Compound  Space group  Theory  Remark  Result
orthorhombic CoO₃Sr  Cmc2₁  r2SCAN+U  -  single-crystal elastic constant C11 224 GPa; single-crystal elastic constant C12 82.9 GPa; single-crystal elastic constant C13 81.1 GPa; single-crystal elastic constant C22 234 GPa; single-crystal elastic constant C23 65.3 GPa; single-crystal elastic constant C33 236 GPa
monoclinic O₆Sr₃W  P2₁/c  DFT-r2SCAN  -  single-crystal elastic constant C46 -9.8 GPa
monoclinic Ag₂Se₃TeY₂  Cm  r2SCAN+rVV10  -  single-crystal elastic constant C44 27.1 GPa; single-crystal elastic constant C55 30.5 GPa; single-crystal elastic constant C66 22.3 GPa; single-crystal elastic constant C15 -0.6 GPa; single-crystal elastic constant C25 -0.2 GPa; single-crystal elastic constant C35 0.1 GPa
triclinic C₁₀H₂₂Cl₂N₂O₄  P-1  r2SCAN+rVV10  -  single-crystal elastic constant C45 -3.3 GPa; single-crystal elastic constant C46 0.0 GPa; single-crystal elastic constant C56 1.4 GPa
monoclinic Pt₇Zn₃  C2/m  DFT-r2SCAN  -  single-crystal elastic constant C44 95.5 GPa; single-crystal elastic constant C55 58.1 GPa; single-crystal elastic constant C66 93.9 GPa; single-crystal elastic constant C15 15.6 GPa; single-crystal elastic constant C25 6.8 GPa; single-crystal elastic constant C35 -22.1 GPa
tetragonal CoMn₂Ni₉  P4/mmm  DFT-r2SCAN  -  single-crystal elastic constant C11 258 GPa; single-crystal elastic constant C12 144 GPa; single-crystal elastic constant C13 159 GPa; single-crystal elastic constant C33 276 GPa; single-crystal elastic constant C44 144 GPa; single-crystal elastic constant C66 138 GPa
orthorhombic Cu₂Pt₃Ti  Cmmm  DFT-r2SCAN  -  single-crystal elastic constant C44 113 GPa; single-crystal elastic constant C55 109 GPa; single-crystal elastic constant C66 115 GPa
monoclinic MgSn₂Sr₂  C2/m  DFT-r2SCAN  -  single-crystal elastic constant C44 27.5 GPa; single-crystal elastic constant C55 31.7 GPa; single-crystal elastic constant C66 28.8 GPa; single-crystal elastic constant C15 -1.1 GPa; single-crystal elastic constant C25 3.4 GPa; single-crystal elastic constant C35 -3.9 GPa
monoclinic As₂MnNaO₇  C2  r2SCAN+U  -  single-crystal elastic constant C44 16.9 GPa; single-crystal elastic constant C55 77.9 GPa; single-crystal elastic constant C66 21.6 GPa; single-crystal elastic constant C15 -22.0 GPa; single-crystal elastic constant C25 20.7 GPa; single-crystal elastic constant C35 5.4 GPa
orthorhombic LiNiO₄P  Cmcm  r2SCAN+U  -  single-crystal elastic constant C44 77.8 GPa; single-crystal elastic constant C55 58.3 GPa; single-crystal elastic constant C66 62.0 GPa
YAlTiO5  Pbam  DFT-r2SCAN  -  single-crystal elastic constant C11 234 GPa; single-crystal elastic constant C12 132 GPa; single-crystal elastic constant C13 131 GPa; single-crystal elastic constant C22 366 GPa; single-crystal elastic constant C23 127 GPa; single-crystal elastic constant C33 351 GPa
cubic La₆Mg₂₃Si  Fm-3m  DFT-r2SCAN  -  single-crystal elastic constant C11 56.0 GPa; single-crystal elastic constant C12 31.4 GPa; single-crystal elastic constant C44 30.5 GPa
monoclinic Ca₃Mo₂O₇  Cc  r2SCAN+U and HSE06  -  single-crystal elastic constant C11 260 GPa; single-crystal elastic constant C12 102 GPa; single-crystal elastic constant C13 103 GPa; single-crystal elastic constant C22 214 GPa; single-crystal elastic constant C23 141 GPa; single-crystal elastic constant C33 237 GPa
triclinic Br₂NbS₂  P-1  r2SCAN+rVV10  -  single-crystal elastic constant C45 0.0 GPa; single-crystal elastic constant C46 -0.7 GPa; single-crystal elastic constant C56 0.4 GPa
orthorhombic CaO₂  Pna2₁  DFT-r2SCAN  -  single-crystal elastic constant C44 45.2 GPa; single-crystal elastic constant C55 50.4 GPa; single-crystal elastic constant C66 71.4 GPa
cubic CoCuIrTa  F-43m  DFT-r2SCAN  elastically unstable  single-crystal elastic constant C11 247 GPa; single-crystal elastic constant C12 227 GPa; single-crystal elastic constant C44 121 GPa